Computed values

When Ni2PdLu3 (space group P4/mmm, No. 123) is calculated with MACE-MPA-0 (machine-learned potential), the lowest ω_opt(Γ) (< 0 if imaginary) is 34.16 1/cm.
We ran hybrid DFT (HSE06) on SnOHCl (space group C2/m, No. 12) and found that its calculated electronic band gap is 3.25 eV.
We ran r2SCAN with the coupling to phonons on TiNb4O5 (space group P4/mmm) (spin-orbit: if heavy) and found that its electronic heat capacity coefficient calculated with r2SCAN, after any correction for spin-orbit interaction is 12.29 mJ/(mol K²).
We ran r2SCAN+rVV10 on CdSiSb2 (space group I-42d) and found that its u_rms,∥c(Cd, 298 K) is 0.146 Å, its u_rms,⊥c(Cd, 298 K) is 0.138 Å, its u_rms,∥c(Si, 298 K) is 0.104 Å, its u_rms,⊥c(Si, 298 K) is 0.108 Å, its u_rms,∥c(Sb, 298 K) is 0.117 Å and its u_rms,⊥c(Sb, 298 K) is 0.110 Å.
When a Mg dopant on a Hf site (MgHf) in monoclinic HfO2 is calculated with hybrid DFT (HSE06) (remark: the host may rearrange around Mg_Hf(+2)), the total spin moment for q = +2 is 2 μ_B.
When C19H16ClNO2 (space group P-1, No. 2) is calculated with r2SCAN+rVV10, the size of the Cl NMR quadrupolar coupling CQ is 68.8 MHz and the highest ν_NQR(Cl) is 34.5 MHz.
When a (100) slab of Sb2Se3 (space group P21/m, No. 11) (outermost layer Se, subsurface SbSe) is calculated with r2SCAN+rVV10, the surface energy is 0.33 J/m^2.
When BaAl2TeO6 (space group C2/c) is calculated with hybrid DFT (HSE06), the calculated minimum direct band gap is 4.68 eV, the calculated Eg^SOC is 4.63 eV and the calculated min. direct gap (incl. SOC) is 4.65 eV.
When PaRb2At6 (space group Fm-3m, No. 225) is calculated with r2SCAN+rVV10, the absolute value of the spin moment μS at the Pa site (SOC included) is 1.00 μ_B.
When Zn3Al4Ga (space group R-3m) is calculated with DFT (r2SCAN), the volume is 15.6 Å3/atom.
We ran DFT (r2SCAN) on Ta4WRu3 (space group I4/mmm) and found that its volume is 15.9 Å3/atom.
We ran DFT (r2SCAN) on the (Bi_Ta + Ta_Bi) defect complex in Ta2Bi4O11 (space group P-1, No. 2) (charge: 0) and found that its energy cost of swapping two nearby atoms is 2.04 eV.